{"formula": "KLiPbO2", "sg": "C2/m", "xc": "r2SCAN+rVV10 shifted to the HSE06 gap", "onset of direct absorption at 1 per μm [eV]": 3.57, "computed onset above band gap [eV]": 0.22, "onset of direct absorption at 10 per μm [eV]": 3.66, "direct absorption at 589 nm [per μm]": 0.00, "efficiency of an ideal solar cell 0.5 μm thick by direct absorption [%]": 0.9}
{"formula": "Cs4SnSiSe6", "sg": "Cm", "xc": "r2SCAN+rVV10 shifted to the HSE06 gap", "onset of direct absorption at 1 per μm [eV]": 2.99, "computed onset above band gap [eV]": 0.21, "onset of direct absorption at 10 per μm [eV]": 3.63, "direct absorption at 589 nm [per μm]": 0.00, "efficiency of an ideal solar cell 0.5 μm thick by direct absorption [%]": 4.8}